r²SCAN gives IrGa₂O₅ in P2₁/c (remark: the magnetic order is undecided) a net moment m per formula unit of 0.26 μB.
r²SCAN predicts that Sc2Tc3Si in P63/mmc has a magnetic moment of 0.00 μB per formula unit.
HSE06 predicts that Tl2Cu2SnTe4 in Ibam has a magnetic moment per formula unit of 0.00 μB.
r²SCAN gives Sn₄Pd₄Co₃ZrSc₃ in R3m (remark: the magnetic order is undecided) a net magnetic moment of 0.00 μB per formula unit.
r²SCAN gives Sr3V2O7(O2) in Cm a total spin moment of 0.00 μB/formula unit.
r2SCAN+rVV10 gives magnesium chlorite (Mg(ClO₂)₂) in C2/m a net magnetic moment of 0.00 μB/formula unit.
HSE06 predicts that Ni₂FeS₄ in C2/m (remark: doubtful; another spin order may be lower) has a net moment m per formula unit of 2.00 μB.
r²SCAN gives Zr₅CSb₃ in Pnma a magnetic moment of 0.00 μB/formula unit.
r2SCAN+rVV10 predicts that Na3Al(PO4)2 in P-4c2 has a net magnetic moment of 0.00 μB per formula unit.
GGA-PBEsol gives B20 FeGe in P213 a total spin moment of 1.0 μB/formula unit.
r2SCAN+rVV10 gives SnCdFr₂Po₄ in Fddd a net magnetic moment of 0.00 μB/formula unit.
r²SCAN predicts that sodium metaborate (NaBO₂) in Cmc2₁ has a total magnetic moment of 0.00 μB/formula unit.